Computed values

We ran DFT-r2SCAN on lithium tetrathioantimonate (space group #121) and found that its volume is 21.8 Å³/atom.

We ran DFT-r2SCAN on CeY2Pt3 (space group Cmcm) and found that its calculated band gap is 0.00 eV.

We ran the Wannier-Mott model (on r2SCAN's masses and permittivity) on HgAs2O6 (space group P-31m) and found that its radius of the exciton by the Wannier-Mott model is 7.5 Å and its binding energy of the exciton by the Wannier-Mott model is 0.228 eV.

When V<sub>2</sub>Os (space group #139) is calculated with DFT-r2SCAN, the density is 12.13 g/cm³, the energy above competing phases is -38 meV/atom, the cohesive energy is 6.24 eV/atom and the states at Fermi level is 0.61 per eV per atom.